Calculations on Hg3MgS2Se2 in Cmm2 with PET-OMAD-S (machine-learned potential) yield a lowest optical phonon frequency at Γ (imaginary shown as negative) of 14.47 cm-1.